Computed values

r2SCAN+rVV10 gives BiAu2BaSb (P21/m) a ρλ figure of merit along the worst transport axis of 55.0 ×10⁻¹⁶ Ω m².

DFT-HSE06 predicts that the La(Sr) defect in GaSr3N3 (P63/m) has a transition level ε(+/0) measured from the VBM of 1.41 eV and a donor ionization energy (+/0) of 0.02 eV.

DFT-r2SCAN predicts that GaPrO3 (Pnma) (for T = 300 K) has a 50% thermal conductivity accumulation frequency of 62 1/cm and a 90% thermal conductivity accumulation frequency of 258 1/cm.

r2SCAN + SOC gives CaMn2O4 (Pbcm) a magnetic anisotropy energy density of 0.62 MJ/m³ and a magnetic anisotropy energy (MAE) of 0.15 meV per magnetic atom.

DFT-r2SCAN gives PaRb5O5 (C2/c) an electron effective mass along the b axis of 0.62 m_0, an electron effective mass me* at 15° from a of 0.88 m_0 and a me* (15° from c*) of 0.98 m_0.

HSE03 gives BiNdLaO2 (P4/mmm) a magnetization M of 0.6 μ_B/atom.

r2SCAN+rVV10 gives CuNaK4As2 (P63/mmc) an in-plane (ab) hole effective mass of 2.3 m_0 and a hole effective mass along [001] of 14 m_0.

r2SCAN+D3(BJ) gives PtZrS4 (P2/m) (ε_[001] = +0.5%, uniaxial) an E(ε) − E(0) of 0.145 meV/atom and a uniaxial stress σ (positive in tension) of 0.452 GPa.

PET-OMat-S (machine-learned potential) predicts that Ti2Zr2C3 (C2/m) has a softest optical mode frequency at q = 0 (negative if unstable) of 187.1 1/cm.

DFT-r2SCAN predicts that CoHfB4 (Pbam) has an interband ε2 at 0.5 eV of 64, an interband ε2 at 0.75 eV of 51, an interband ε2 at 1 eV of 34, an interband ε2 at 1.25 eV of 25, an interband ε2 at 1.5 eV of 20 and an interband ε2 at 2 eV of 15.

r2SCAN+rVV10 gives glassy La11Zr10.6Al8.8Hf6.2O63.4 (remark: a learned potential made the glass; this method failed its lab check; its conductivities tend to be low) an Allen–Feldman thermal conductivity κAF at T = 100 K of 0.401 W m-1 K-1, an Allen–Feldman thermal conductivity κAF at T = 150 K of 0.560 W m-1 K-1, an Allen–Feldman thermal conductivity κAF at T = 200 K of 0.677 W m-1 K-1, an Allen–Feldman thermal conductivity κAF at T = 250 K of 0.760 W m-1 K-1, an Allen–Feldman thermal conductivity κAF at T = 400 K of 0.891 W m-1 K-1 and an Allen–Feldman thermal conductivity κAF at T = 500 K of 0.931 W m-1 K-1.

DFT-PBEsol predicts that RaAuSF (P4/nmm) has a softest optical mode frequency at q = 0 (negative if unstable) of -107.9 1/cm.